{"compound": "orthorhombic Ca₂SnO₄ (calcium orthostannate)", "space_group": "Imma, no. 74", "system": "oxygen vacancy defect, site multiplicity 8, Wyckoff letter h, frac. coords 0 0.04 0.25", "method": "r²SCAN with HSE06 band edges", "remark": "further charges may be stable", "PL FWHM (300 K, hole capture, initial charge +1) [eV]": 0.65}
{"compound": "monoclinic Br3 Li1 Pu1", "space_group": "P2₁/m, no. 11", "method": "r²SCAN+U", "theoretical lowest direct bandgap [eV]": 0.52, "theoretical energy gap including spin-orbit interaction [eV]": 0.19}
{"compound": "orthorhombic In1 Mg1 Sb1 Se1", "space_group": "Pmn2₁, no. 31", "system": "(120) face", "method": "r²SCAN+rVV10", "surface energy σ [J m-2]": 0.65}
{"compound": "Bi2Fe4O9", "space_group": "Pbam", "method": "r²SCAN+U", "RMS atomic displacement (O, a axis, 298 K) [Å]": 0.102, "O rms displacement from equilibrium along b, ⟨u_b²⟩^(1/2), at 298 K [Å]": 0.096, "root mean square atomic displacement (O, ∥ c, 298 K) [Å]": 0.105}
{"compound": "Fm-3m NdTe(100) on F-43m ZnS(110)", "method": "r²SCAN+rVV10", "minimum atom–atom distance between film and substrate [Å]": 2.70, "interface dipole potential step ΔV [eV]": -1.41}
{"compound": "hexagonal Al₅C₃N(0001)/cubic aluminum antimonide (111)B interface", "method": "r²SCAN+rVV10", "separation work [J m-2]": 0.94, "minimum atom–atom distance between film and substrate [Å]": 2.10, "interface dipole potential step ΔV [eV]": -1.95}
{"compound": "monoclinic Br6 K1 Np1 Tl2", "space_group": "P2₁/c, no. 14", "method": "r²SCAN+U", "K 3p electron count per atom (filled states)": 6.0, "mean energy of the filled potassium 3p states measured from the valence band edge [eV]": -13.16, "Tl 6s electron count per atom (filled states)": 2.0, "mean energy of the filled thallium 6s states measured from the valence band edge [eV]": -4.26, "Tl 6p electron count per atom (filled states)": 0.7, "Np 6d electron count per atom (filled states)": 1.7}
{"compound": "monoclinic F2 Ga6 I1 O14 Sb1", "space_group": "C2/m, no. 12", "method": "G₀W₀@r²SCAN", "theoretical QP gap at the G0W0 level [eV]": 3.23}